DFT results

## ScTi3 in P63/mmc, No. 194
HSE06 results
unit cell volume (8 atoms): 150.3 Å³

## FrTl2NbSe4 in I-42m, No. 121
PBEsol results
unit cell volume: 535.9 Å³
number of formula units Z: 2

## SiO2 in Ima2
non-SCC DFTB (tight binding) results
unit cell volume: 402.5 Å³
number of atoms in the cell: 24
volume per atom: 16.77 Å³

## Ni2Pd4Cu3 in C2/m, No. 12
r2SCAN results
unit cell volume (18 atoms): 234.5 Å³

## TiGeSb in P4/nmm, No. 129
r²SCAN+rVV10 results
volume of the unit cell: 111.7 Å³
number of atoms in the cell: 6

## BaAuZnIn in R3m
HSE06 results
unit cell volume (hexagonal axes, Z = 3): 341.1 Å³
volume per atom: 28.42 Å³

## MoWO6 in P4mm
PBEsol results
conventional cell volume: 111.3 Å³
number of formula units Z: 1

## RuIrSn6 in C2221, No. 20
r2SCAN results
unit-cell volume (Z = 4): 701.8 Å³